DFT results

Ni₂PdLu₃ (P4/mmm), +2% equibiaxial strain in (100) by r2SCAN+rVV10 => volume 18.5 Å³/atom